Computed values

Nb₂Cs₃Cl₉ (space group P6₃/mmc, no. 194); r2SCAN+rVV10; mean on site force constant (Cs): 28 N/m; mean on site force constant (Nb): 281 N/m; mean on site force constant (Cl): 76 N/m
BaSrNI (space group R-3m); r2SCAN+rVV10; mean on site force constant (Ba): 79 N/m; mean on site force constant (Sr): 81 N/m; mean on site force constant (N): 62 N/m; mean on site force constant (I): 49 N/m
CuBiSrSe₃ (space group P2₁/m, no. 11); r2SCAN+rVV10; mean on site force constant (Sr): 62 N/m; mean on site force constant (Bi): 91 N/m; mean on site force constant (Cu): 43 N/m; mean on site force constant (Se): 82 N/m
Cs2NaFeF6 (space group Fm-3m); r2SCAN+U; mean on site force constant (Cs): 55 N/m; mean on site force constant (Na): 36 N/m; mean on site force constant (Fe): 315 N/m; mean on site force constant (F): 85 N/m
VCrMnSe₄ (space group Cm, no. 8); r²SCAN; mean on site force constant (Mn): 89 N/m; mean on site force constant (Cr): 123 N/m; mean on site force constant (V): 113 N/m; mean on site force constant (Se): 107 N/m
PbSbF₇ (space group P1̄, no. 2); r2SCAN+rVV10; mean on site force constant (Pb): 92 N/m; mean on site force constant (Sb): 803 N/m; mean on site force constant (F): 149 N/m
magnesium dititanate (space group C2/c, no. 15); r²SCAN; mean on site force constant (Mg): 164 N/m; mean on site force constant (Ti): 369 N/m; mean on site force constant (O): 217 N/m
NbFeNi₂O₆ (space group R3, no. 146); r2SCAN+U; mean on site force constant (Ni): 193 N/m; mean on site force constant (Fe): 238 N/m; mean on site force constant (Nb): 442 N/m; mean on site force constant (O): 207 N/m
Sm₃SbO₃ (space group C2/m, no. 12); r²SCAN; mean on site force constant (Sm): 177 N/m; mean on site force constant (Sb): 87 N/m; mean on site force constant (O): 142 N/m
CaSrO₂ (space group R3̄m, no. 166); r²SCAN; mean on site force constant (Sr): 141 N/m; mean on site force constant (Ca): 127 N/m; mean on site force constant (O): 104 N/m
rutile vanadium dioxide (space group P4₂/mnm, no. 136); r2SCAN+U; mean on site force constant (V): 307 N/m; mean on site force constant (O): 205 N/m